First-principles data

Crystal	Space group	Theory	Result
Sr7Al4Ge9	Fmm2	r²SCAN	Sr 4d projected DOS at the Fermi level (states/eV per Sr atom) 0.43; Al 3p projected DOS at the Fermi level (states/eV per Al atom) 0.22; Ge 4s projected DOS at the Fermi level (states/eV per Ge atom) 0.051; Ge 4p projected DOS at the Fermi level (states/eV per Ge atom) 0.26
V3Al2C	P4132	r²SCAN	DOS at EF 0.52 per eV per atom
ZrZnAl2	P4/mmm	HSE06	D(E) averaged from about 0.2 eV below to about 0.2 eV above EF 0.197 states/eV per atom; mean magnitude of the group velocity on the Fermi surface 10.22 10⁵ m/s
I41/amd TbPO4(110) on I4/mmm SnF4(001)	-	r2SCAN+rVV10	work of interfacial separation 0.584 J/m2; shortest interatomic distance across the interface 2.10 Å; interface dipole barrier -1.38 eV